DFT results

tetragonal Ac₃Ta₂O₂N₅ in I4/mmm, #139 by r²SCAN -> mean electron effective mass 0.21 m_e
tetragonal titanium silicide Ti₃Si₂ in P4/mbm, #127 by r2SCAN+DMFT at 600 K with a fixed double counting -> magnetic ions' share of the states at the poorer edge of the gap by DMFT, taken as 0 if there is no gap or a wide band sets it 0.00 %
tetragonal CaSiN₂ in I4̄2d, #122 by r²SCAN -> mean longitudinal polar phonon 69 meV
tetragonal strontium iridium indium silicide Sr₂Ir₂InSi in P4mm, #99 by GGA-PBEsol -> lowest optical phonon at the zone centre (negative if imaginary) 88.33 cm⁻¹, resistivity from phonons at 300 K (in the basal plane) 40.06 μΩ cm, resistivity from phonons at 300 K (along c) 30.60 μΩ cm, electron-phonon coupling constant λ 0.285, electrons' mean free path at 300 K 6.537 nm
tetragonal zirconium palladium arsenide Zr₃Pd₄As₄ in I4̄2m, #121 by r²SCAN -> mean electron effective mass 0.43 m_e
orthorhombic cesium lithium gadolinium sulfide CsLiGd₂S₄ in Cmcm, #63 by r2SCAN+rVV10 -> electron mass (along a) 0.36 m_e, electron mass (along b) 0.99 m_e, electron mass (along c) 1.9 m_e
V2Ru in I4/mmm by revTPSS -> density of states within about 0.2 eV of the Fermi level 0.717 states/eV per atom, mean Fermi velocity 4.241 10⁵ m/s
C12H14BiBr5N2 in P21 by r2SCAN+rVV10 -> hole mass (along a) 0.47 m_e, hole mass (along b) 3.3 m_e, hole mass (normal to the ab plane) 9.4 m_e
trigonal La₂O₂S(0001) deposited on cubic GaAs(111)A, lattice match 2 by r2SCAN+rVV10 -> work of separation 1.20 J/m², shortest distance across 2.02 Å, interface dipole -1.54 eV
monoclinic rubidium plutonium niobium oxide RbPuNbO₆ in C2, #5 by r²SCAN -> magnetisation 0.14 T
orthorhombic cesium indium bromide CsIn₃Br₄ in Cmmm, #65 by MACE-MPA-0 (machine-learned potential) -> volume 41.1 Å³/atom
rhombohedral barium copper gallium silicide Ba₂Cu₆GaSi in R3̄m, #166 by r²SCAN -> electrons per atom (filled shells, Ba 5p) 6.0, band centre from the Fermi level (filled shells, Ba 5p) -13.76 eV, electrons per atom (filled shells, Cu 3d) 9.8, band centre from the Fermi level (filled shells, Cu 3d) -3.13 eV, electrons per atom (filled shells, Ga 4s) 1.5, band centre from the Fermi level (filled shells, Ga 4s) -6.60 eV
hexagonal Sc₂O₂S in P6₃/mmc, #194, Ni_Sc by r2SCAN with HSE06 band edges -> zero phonon line (hole capture at charge -2) 2.69 eV, mean phonon energy (hole capture at charge -2) 38 meV, emission peak if radiative (hole capture at charge -2) 1.87 eV
orthorhombic Fe₁₄ZnGa intermetallic in Cmmm, #65 by r²SCAN -> plasma frequency 5.09 eV, rms Fermi velocity 4.94 ×10⁵ m/s, resistivity times mean free path 11.5 ×10⁻¹⁶ Ω m², lowest plasma frequency 4.85 eV, highest plasma frequency 5.54 eV, resistivity times mean free path along best axis 8.72 ×10⁻¹⁶ Ω m²
rhombohedral copper scandium selenide Cu₃ScSe₃ in R3̄, #148, (112̄3) slab by r²SCAN -> surface energy 0.32 J/m2
tetragonal Ti₂Ni₂Cu₂InGa in P4̄m2, #115 by r²SCAN -> volume 13.6 Å³/atom
monoclinic zirconium titanium nickel silicide ZrTi₂NiSi₄ in Pm, #6, neutral V_Zr, supercell of 32 atoms by HSE06 -> density of states within about 0.4 eV of the Fermi level 0.410 states/eV per atom
NiAl(110)/CaO(110) (rock salt type) interface by r2SCAN+rVV10 -> spacing 2.29 Å
orthorhombic Ta₂Ru₃Al intermetallic in Cmmm, #65 by r2SCAN+SOC -> density of states within about 0.2 eV of the Fermi level 0.622 states/eV per atom
Ta2RuPd6 in C2/m by r²SCAN -> mean interband ε2 from 800 to 2500 nm 47
trigonal strontium silver aluminum fluoride SrAgAlF₆ in P3̄1c, #163 by r2SCAN+SOC -> r2SCAN gap with the coupling 3.38 eV
full-Heusler ScPd₂Sn, ε = +3% along [001], all other strain components zero by r²SCAN -> density of states within about 0.2 eV of the Fermi level 0.464 states/eV per atom, mean Fermi velocity 5.206 10⁵ m/s, Drude plasma energy (mean over directions) 4.483 eV, Drude plasma energy (in the basal plane) 4.399 eV, Drude plasma energy (along c) 4.646 eV, resistivity times mean free path, ρλ (mean over directions) 14.12 10⁻¹⁶ Ω m²
Tl2SrV2O7 in R32 by r²SCAN -> formation energy -2.36 eV/atom
triclinic C₆H₁₇Cl₂N₃O₅Pt in P1̄, #2 by r2SCAN+SOC -> r2SCAN gap with the coupling 2.99 eV
3R-WSe₂ in R3m, #160 by r2SCAN+rVV10 and r2SCAN -> strongest Raman line 255 cm-1, strongest Raman line percent of area 75, strongest Raman line efficiency 2800 ×10⁻⁹ per cm per sr, total Raman efficiency 3800 ×10⁻⁹ per cm per sr, mean electronic permittivity 11.69
orthorhombic ordered Hf₀.₅Ti₀.₅Te₂ in Imm2, #44 by GGA-PBEsol -> density of states within about 0.4 eV of the Fermi level 0.617 states/eV per atom, shear modulus (Hill average) 26.73 GPa, Young's modulus (Hill average) 64.80 GPa, highest zone-centre vibration of the computed cell 205.0 cm⁻¹, Poisson's ratio (Hill average) 0.212, longitudinal speed of sound in a polycrystal 3.164 km/s
tetragonal La₂AgAl₇ intermetallic in P4mm, #99 by r²SCAN -> field gradient Vzz (Ag) -0.80 ×10²¹ V/m², field gradient's asymmetry (Ag) 0.00
AuIn2PuO8 in C2/m by r2SCAN+U -> mean Bader basin volume (Au) 17.0 Å³, mean Bader basin volume (In) 12.2 Å³, mean Bader basin volume (Pu) 13.0 Å³, mean Bader basin volume (O) 13.3 Å³
rhombohedral lead cadmium bromide PbCd₂Br₆ in R3̄m, #166 by r2SCAN+rVV10 -> volume 30.6 Å³/atom
bilayer with ZrS₃ on top of WSe₂ by r2SCAN+rVV10 with HSE06 band edges -> electron barrier from the lower sheet into the upper -1.06 eV
triclinic SrMgCo(PO₄)₂ in P1̄, #2 by r2SCAN+U -> elastic constant (C11) 188 GPa, elastic constant (C12) 69.8 GPa, elastic constant (C13) 60.9 GPa, elastic constant (C22) 76.8 GPa, elastic constant (C23) 63.2 GPa, elastic constant (C33) 154 GPa
orthorhombic zirconium nickel nitride Zr₂NiN in Cmcm, #63 by r²SCAN -> permittivity at 633 nm (ε1) 0.27, permittivity at 633 nm (ε2) 16